DFT results

| compound | space group | system | method | remark | result |
|---|---|---|---|---|---|
| Ba3Bi2TeO9(0001) surface | P-3c1 | half a plane of Te termination above 3 O | r²SCAN | - | surface energy 0.92 J/m2 |
| Ag5Au | P4/mmm | - | r²SCAN | - | states at Fermi level with spin-orbit coupling 0.26 per eV per atom |
| CsRbCu2F8 | I-4 | - | r²SCAN | - | electron effective mass 1.90 m_e |
| In4GeP2Te | I-42m | - | PBEsol | - | lowest optical phonon at the zone centre (negative if imaginary) 48.50 cm⁻¹ |
| Er3CuSnS7 | P6_3 | V_S defect, on the 6c site with fractional coordinates (0.08, 0.56, 0.25) | r2SCAN with HSE06 band edges | further charges may be stable | zero phonon line (electron capture at charge +2) 1.46 eV; classical barrier to nonradiative capture (electron capture at charge +2) 0.01 eV |
| RhAgAuZn3 | I4/mmm | - | PBEsol | - | longitudinal speed of sound in a polycrystal 4.185 km/s; transverse speed of sound in a polycrystal 1.938 km/s; elastic Debye temperature 266.4 K |
| IrB (iridium monoboride) | Pnma | - | optB88-vdW | doubtful | theoretical band gap 0.00 eV |
| Nb2CrMn5B2 | P4/mbm | - | r²SCAN | - | nearest neighbours (Mn–B) 2.17 Å; nearest neighbours (Cr–Mn) 2.51 Å; nearest neighbours (Nb–B) 2.52 Å |
| BaCdBiH | P3m1 | - | HSE06 | - | theoretical band gap 0.87 eV |
| NaHoCr2O8 | I-4m2 | - | r2SCAN shifted to the HSE06 gap | 4f levels left out | onset of direct absorption at 1 per μm 3.64 eV; theoretical onset above band gap 0.16 eV; onset of direct absorption at 10 per μm 4.08 eV; direct absorption at 589 nm 0.00 per μm; efficiency of an ideal solar cell 0.5 μm thick by direct absorption 0.7 % |
| ZrHfS3Te | P3m1 | - | rVV10 | - | lowest optical phonon at the zone centre (negative if imaginary) 17.94 cm⁻¹ |
| CsS3 | P-1 | - | r2SCAN+rVV10 | - | nearest neighbours (S–S) 2.03 Å; nearest neighbours (Cs–S) 3.50 Å |
| ReMo2Te6 | C2/m | - | r2SCAN+rVV10 | - | density 8.161 g/cm³; mean distance to the nearest neighbour 2.668 Å; lattice constant a 15.64 Å; lattice constant b 3.511 Å; lattice constant c 9.353 Å; β of the conventional cell 115.0 ° |
| Sr2Ca6IrAu | Fm-3m | Mössbauer signal from 197Au nuclei | r²SCAN | - | quadrupole splitting (Au) 0.00 mm/s |
| Lu2MoO6 | C2/c | - | r²SCAN | - | density 8.21 g/cm³; energy above competing phases -31 meV/atom; cohesive energy 6.65 eV/atom |
| BaMg4Ag | Pmma | - | r²SCAN | - | interband ε2 (3 eV) 6.1; interband ε2 (5 eV) 1.6 |
| Ti6Ga2C3Bi2 | P-3m1 | - | r2SCAN+rVV10 | - | formation energy -0.73 eV/atom |
| CdHg2ZnTe4 | I-4 | -0.8% biaxial strain in the (001) plane | SevenNet-l3i5 (machine-learned potential) | - | volume 34.6 Å³/atom |
| Ba2SrAu2 | P4/mbm | - | r²SCAN | - | absorption of a small sphere in water (400 to 700 nm) 56 μm²/μm³; absorption of a small sphere in water (700 to 1350 nm) 6.2 μm²/μm³ |
| In2CrF8 | C2/m | - | r2SCAN+U | - | electrons per atom (filled shells, F 2p) 5.6; band centre from the valence band top (filled shells, F 2p) -6.19 eV |
| thortveitite-type thulium pyrosilicate | - | holes | r2SCAN + spin-orbit coupling | - | Seebeck coefficient at 300 K (doping 1e+18 per cm³) 688 μV/K; Seebeck coefficient at 300 K (doping 1e+19 per cm³) 490 μV/K; Seebeck coefficient at 300 K (doping 1e+20 per cm³) 296 μV/K; Seebeck coefficient at 300 K (doping 1e+21 per cm³) 134 μV/K |
| KCuP2O6 | C2/c | - | HSE06 | - | theoretical band gap 4.63 eV |
| Cu2InBTe2Se2 | P1 | - | HSE06 | - | lowest optical phonon at the zone centre (negative if imaginary) 55.89 cm⁻¹ |
| Sr2Cu2CoO2S2(101) surface | I4/mmm | S termination above Cu, from the bulk band edges | r²SCAN | - | surface electron affinity 2.56 eV |
| K2PbCdI6 | R3 | - | r2SCAN+rVV10 | - | energy above hull 49 meV/atom; cohesive energy 2.56 eV/atom; density 4.56 g/cm³; formation energy with spin-orbit coupling -1.029 eV/atom |
| PbMnBr6 | P-31m | - | r2SCAN+U+rVV10 | - | magnetisation 0.13 T |
| AgCuIn2Te4(101) surface | I-4 | Cu termination above Te and Ag, from the bulk band edges | r2SCAN+rVV10 | - | surface ionization energy 5.00 eV |
| FeCoB | Fmmm | - | r²SCAN | - | largest atomic moment 2.40 μB; size of the spin polarisation at Fermi level 59 %; lead of parallel spins over the best other order 102 meV per magnetic atom |
| ScNbAl4 | F-43m | - | r²SCAN | - | electrons per atom (filled shells, Sc 3d) 1.9; band centre from the Fermi level (filled shells, Sc 3d) -1.80 eV; electrons per atom (filled shells, Nb 4d) 4.5; band centre from the Fermi level (filled shells, Nb 4d) -1.59 eV; electrons per atom (filled shells, Al 3p) 2.3; band centre from the Fermi level (filled shells, Al 3p) -3.89 eV |
| ZrSiS4 | I4_1/amd | - | r²SCAN | - | shear modulus (Hill average) 43.78 GPa; Young's modulus (Hill average) 112.6 GPa; elastic constant C11 142.5 GPa; elastic constant C12 30.96 GPa; elastic constant C13 62.02 GPa |
| AgCd2ZnF8 | P-1 | - | r²SCAN | - | theoretical least direct gap 1.11 eV |
| ZrSeS on PtSTe | - | - | r2SCAN+rVV10 with HSE06 band edges | unreliable, as it has next to no gap; this method failed a lab check: barrier for holes | hole barrier from the lower sheet into the upper 1.06 eV |